## LiMnPO4 (Imma)
r²SCAN+U results
net magnetic moment: 0.00 μB per formula unit

## C$_{12}$H$_{11}$Cl$_3$CoN$_6$ (P$\bar{1}$)
LDA results
remark: another spin order may be lower
net moment per formula unit: 3.00 μB

## Fr$_3$Bi$_2$Cl$_9$ (R3m)
r²SCAN+rVV10 results
total spin moment per formula unit: 0.00 μB

## Ta$_4$Co$_3$Ru$_5$Al$_4$ (P$\bar{4}$3m)
LDA results
remark: another spin order may be lower
magnetic moment per formula unit: 1.55 μB

## Ca$_3$HfZrO$_7$ (P2$_1$)
r²SCAN results
net moment: 0.00 μB/formula unit

## Na$_2$MnSnSe$_4$ (I$\bar{4}$)
vdW-DF-cx results
net magnetic moment per formula unit: 0.00 μB

## AgPdTe$_4$ (P$\bar{3}$m1)
optB86b-vdW results
magnetic moment per formula unit: 0.00 μB

## Li$_3$Co$_3$VO$_8$ (C2/m)
PBE+U results
remark: another spin order may be lower
total spin moment: 1.01 μB per formula unit

## KMn$_4$Sn$_2$ (I4/mcm)
PBE results
magnetic moment per formula unit: 0.00 μB

## ScRh(BO$_3$)$_2$ (R$\bar{3}$)
r²SCAN+rVV10 results
magnetic moment per formula unit: 0.00 μB

## Mg$_9$B$_2$N$_8$ (P6$_3$/mmc)
r²SCANh results
magnetic moment: 0.00 μB/formula unit

## Ni2ZnGaGe (P3m1)
r²SCAN results
net moment: 0.00 μB per formula unit

## Ti$_3$Ag$_5$ (Amm2)
r²SCAN results
remark: another spin order may be lower
total spin moment: 3.51 μB/formula unit

## VWN$_2$ (P6$_3$/mmc)
r²SCAN results
total magnetic moment: 0.00 μB/formula unit

## MgVRuIr (Pmma)
r²SCAN results
magnetic moment: 0.00 μB per formula unit

## Li$_2$GeF$_6$ (P4$_2$/mnm)
r²SCAN results
net magnetic moment: 0.00 μB/formula unit

## TaVTi$_2$Se$_8$ (P$\bar{1}$)
HISS results
remark: another spin order may be lower
magnetic moment: 2.03 μB per formula unit

## NiAl$_2$GeO$_6$ (R3)
r²SCAN+U results
total magnetic moment per formula unit: 0.00 μB

## Sc$_4$As$_2$O (I4/mmm)
r²SCAN results
total magnetic moment: 0.00 μB per formula unit

## PaUTi (P$\bar{6}$m2)
r²SCAN results
magnetic moment: 0.00 μB/formula unit

## Ba$_3$Al$_4$O$_9$ (P6$_3$22)
HSE06 results
magnetic moment per formula unit: 0.00 μB

## YCuOSe (R-3m)
LDA results
magnetic moment: 0.00 μB per formula unit

## Mg5Zn2AlSbTe7 (Pmm2)
r²SCAN+rVV10 results
net magnetic moment: 0.00 μB/formula unit

## Sr2YPSe6 (P-1)
r²SCAN results
net magnetic moment: 0.00 μB/formula unit

## Ag2InGaSe4 (I-4)
HSE06 results
net moment: 0.00 μB per formula unit

## KCuO (I4$_1$/amd)
r²SCAN results
magnetic moment: 0.00 μB per formula unit

## In$_4$Ga (I4/m)
r²SCAN+rVV10 results
total magnetic moment: 0.00 μB/formula unit

## ScVO$_4$ (Cmcm)
r²SCAN results
total spin moment: 0.00 μB/formula unit

## TlAuS$_2$ (P4/mbm)
PBEsol results
magnetic moment: 0.00 μB per formula unit

## Cd$_4$InGaAs$_2$S$_4$ (Cm)
r²SCAN+rVV10 results
magnetic moment: 0.00 μB/formula unit

## SiC$_4$H$_8$Br$_4$ (P$\bar{4}$2$_1$c)
r²SCAN results
total spin moment: 0.00 μB/formula unit

## TlHg$_2$PdF$_8$ (P$\bar{1}$)
r²SCAN results
total spin moment: 0.00 μB per formula unit